First-principles data

r2SCAN+U run on FeAs3O9 (Cc, No. 9) finished: cell volume (52 atoms) = 715.5 Å³
MACE-MPA-0+D3(BJ) (machine-learned potential) run on Hg2GeO4 (Fddd, No. 70) finished: cell volume = 849.7 Å³, number of formula units Z = 8
r2SCAN meta-GGA run on intermetallic Ti5MnRu6 (Immm, No. 71) finished: cell volume (24 atoms) = 343.0 Å³, volume per atom = 14.29 Å³
PBE0 run on CoFe2O4 (Imma) finished: cell volume (Z = 4) = 293.7 Å³, volume per atom = 10.49 Å³
PET-OMAD-S (machine-learned potential) run on intermetallic HfAuGa (P-6m2, No. 187) finished: cell volume = 106.0 Å³, number of atoms in the cell = 6, volume per atom = 17.67 Å³
PBE+D3(BJ) run on antiperovskite Sr3SnO (Pm-3m, No. 221) finished: cell volume (5 atoms) = 134.0 Å³, volume per atom = 26.80 Å³
r2SCAN meta-GGA run on Ge5C3 (R3m) finished: cell volume (hexagonal axes) = 369.4 Å³, number of atoms in the cell = 24
r2SCAN+rVV10 run on nickel aluminum selenide (Ni2Al2Se5) (P-3m1, No. 164) (remark: not the ground state; doubtful) finished: cell volume (Z = 1) = 182.5 Å³
SevenNet-0 (machine-learned potential) run on HfMoN2 (P-6m2) finished: cell volume = 51.25 Å³, number of formula units Z = 1
r2SCAN+rVV10 run on alpha-HgI2 (P42/nmc) finished: cell volume (6 atoms) = 241.4 Å³
GGA-PBEsol run on TeSnO4 (Cmmm, No. 65) finished: cell volume = 160.1 Å³, number of formula units Z = 2, volume per atom = 13.34 Å³
r2SCAN+D3(BJ)-ATM run on double perovskite Ba2ScNbO6 (Fm-3m, No. 225) finished: cell volume (40 atoms) = 555.5 Å³, volume per atom = 13.89 Å³